Calculated properties

Formula & Space group & Functional & ΔHf [eV atom⁻¹] \\
\hline
Fe5Pt6Zn & C2/m & r2SCAN meta-GGA & -0.4 \\